Computed values

formula	space group	case	method	result
HfGaAuO3	P2_1/c, No. 14	-	r2SCAN meta-GGA	average volume per atom 13.3 Å3/atom
Zn3Pt2Ge2	P6_3/mmc, No. 194	In substituting for Zn (9-fold site), 1-in-18 replacement	DFT (PBEsol)	substitution energy 0.79 eV